Simulation summary

r2SCAN+rVV10 gives Fe2Ga2S5 (P6_3/mmc) a unit cell volume of 338.9 Å³ and a number of atoms in the cell of 18.
r2SCAN predicts that Hf3Zr3Os4Cd3 (I4mm) has a unit cell volume of 490.9 Å³, a number of atoms in the cell of 26 and a volume per atom of 18.88 Å³.
r2SCAN predicts that La3ZnO (Cmcm) has a unit cell volume of 503.6 Å³ and a number of formula units Z of 4.
r2SCAN+rVV10 predicts that LiBe2F5 (C2) has a unit cell volume (16 atoms) of 178.4 Å³.
PBE gives bcc Ta a unit cell volume (2 atoms) of 36.45 Å³ and a volume per atom of 18.23 Å³.
mBEEF gives MgCdAl4O8 (F-43m) a unit cell volume (56 atoms) of 559.8 Å³ and a volume per atom of 9.997 Å³.
PBEsol predicts that Ge2Sb2S5 (Cm) has a unit cell volume (Z = 2) of 404.6 Å³.
SCAN gives γ′-TaCo3 a unit cell volume of 45.97 Å³ and a number of atoms in the cell of 4.
MS-B86bl gives Ba2SiSe5 (Cm) a unit cell volume of 519.9 Å³, a number of formula units Z of 2 and a volume per atom of 32.49 Å³.
PBE gives MoFeB8 (C2/m) a unit cell volume of 159.3 Å³ and a number of formula units Z of 2.
PBEsol predicts that Mo2N (R-3m) has a unit cell volume (hexagonal axes, 9 atoms) of 105.5 Å³ and a volume per atom of 11.72 Å³.
SevenNet-0 (machine-learned potential) gives TiIr3Si3Ge (Pm) (remark: doubtful: it relaxed to a cell whose proportions differ from the given one's by over 8%) a unit cell volume (8 atoms) of 120.9 Å³.